Computed values

## InGa2AlP3Sb (Pm)
PBEsol results
ΔH_mix relative to In3AlP3Sb (R3m) and Ga3AlP3Sb (R3m): 19.84 meV atom⁻¹